Computed values

With DFT-LDA, we obtain for monoclinic Au<sub>3</sub>PdSb in P2/m, no. 10 a cell volume of 187.6 Å³, a number of formula units Z of 2 and a volume per atom of 18.76 Å³. With MACE-MPA-0 (machine-learned potential), we obtain for tetragonal YPdAl<sub>5</sub> in P4/mmm, no. 123 a unit cell volume (Z = 1) of 128.6 Å³ and a volume per atom of 18.37 Å³. Calculations on cubic Li<sub>2</sub>PtGa in F-43m, no. 216 with r2SCAN+rVV10 yield a unit cell volume (Z = 4) of 214.7 Å³. With r2SCAN meta-GGA, we obtain for hexagonal WC a conventional cell volume of 20.83 Å³ and a number of formula units Z of 1. Calculations on rhombohedral ordered Cs<sub>0.5</sub>Na<sub>0.5</sub>FeO<sub>2</sub> in R-3, no. 148 with r2SCAN+U yield a unit cell volume (hexagonal axes) of 815.0 Å³ and a number of atoms in the cell of 48. Calculations on orthorhombic CoNiSi<sub>2</sub> in Pmn2<sub>1</sub>, no. 31 with GFN1-xTB (tight binding) yield a conventional cell volume (8 atoms) of 102.6 Å³. Calculations on Y2FeAl2Ga4 in I4/mmm with r2SCAN meta-GGA yield a volume of the unit cell of 326.6 Å³ and a number of atoms in the cell of 18. With PET-OMAD-S (machine-learned potential), we obtain for monoclinic WTiSn<sub>2</sub>S<sub>8</sub> in C2/m, no. 12 a volume of the unit cell (Z = 2) of 521.2 Å³. With r2SCAN+U, we obtain for Ba3CeV2O9 in C2 a unit cell volume of 422.1 Å³, a number of atoms in the cell of 30 and a volume per atom of 14.07 Å³. With r2SCAN meta-GGA, we obtain for V16OSe15 in Fmm2 a unit cell volume (Z = 4) of 2290 Å³. With r2SCAN+rVV10, we obtain for CsCl-type SrTe a volume of the unit cell (Z = 1) of 66.56 Å³. With PET-OMAD-S (machine-learned potential), we obtain for triclinic Ba<sub>10</sub>N<sub>4</sub>SeS<sub>3</sub> in P1, no. 1 a unit-cell volume of 540.9 Å³ and a number of formula units Z of 1. With DFT-LDA, we obtain for cubic AgIn<sub>2</sub> in Fm-3m, no. 225 a cell volume V of 269.1 Å³ and a number of atoms in the cell of 12. Calculations on rhombohedral BaPd<sub>2</sub>Zn in R-3m, no. 166 with optB88-vdW yield a unit-cell volume (hexagonal axes) of 288.4 Å³ and a number of atoms in the cell of 12. With PET-OMat-S (machine-learned potential), we obtain for VMnCoSi in F-43m a unit cell volume of 180.4 Å³ and a number of formula units Z of 4. Calculations on triclinic Se<sub>5</sub>S in P1, no. 1 with r2SCAN+rVV10 yield a unit-cell volume (6 atoms) of 159.4 Å³.